DFT results

Crystal & Space group & Functional & Remark & Total magnetization [μB per formula unit] \\
\hline
FeRb$_{3}$H$_{6}$ & Fm$\bar{3}$m, #225 & PBEsol+SOC & another spin order may be lower & 1.00 \\